Simulation summary

## SbAsO4 (P21/m)
r²SCAN+rVV10 results
gap slope with pressure: 5.6 meV/GPa
calculated gap slope with log volume: -0.18 eV
calculated least direct gap slope with log volume: 0.34 eV
hydrostatic bulk modulus: 32.5 GPa

## TaNbW (Fmm2)
r2SCAN results
width of hyperbolic range: 0.00 eV
mean interband ε2 from 800 to 2500 nm: 25

## Ca7Ti8TcO24 (Pm)
r2SCAN results
formation energy: -3.27 eV/atom

## LiTaI6 (R-3, #148), temperature: 900, bands: hse06, carriers: holes, doping: 19
r²SCAN's bands fitted to HSE06's (with spin-orbit coupling) results
band gap of the bands used, in HSE06 with spin-orbit coupling: 0.99 eV

## Ca2BiScO6 (P2_1/c, #14), at 600 K
r2SCAN results
lattice thermal conductivity: 2.3 W/(m K)
isotopically pure lattice thermal conductivity: 2.3 W/(m K)
lattice thermal conductivity in 100 nm grains: 2.0 W/(m K)
lattice thermal diffusivity: 0.76 mm²/s
isochoric heat capacity: 3.04 MJ/(m³ K)
heat capacity weighted anharmonic linewidth percent of frequency: 6.3

## Ra2UTiO6 (I4/mmm, #139)
r²SCAN+U shifted to the HSE06 gap results
calculated onset above band gap: 0.07 eV
onset of direct absorption at 10 per μm: 2.69 eV
direct absorption at 589 nm: 0.00 per μm
efficiency of an ideal solar cell 0.5 μm thick by direct absorption: 14.8 %

## (100)-oriented primitive tetragonal YRh4B4 surface, terminated by B over a half layer of Rh and YRh2B2
r2SCAN results
work function: 4.17 eV

## Ca3MgTe4 (P4/mmm)
r²SCAN+rVV10 results
electron mass (in the ab plane): 0.28 m_e
electron mass (along c): 4.9 m_e